DFT results

Formula  Symmetry  Theory  Unit-cell volume [Å³]  Number of atoms in the cell  Volume per atom [Å³]
FeSbTc2  Fm-3m, #225  DFT (PBE)  243.4  16  15.21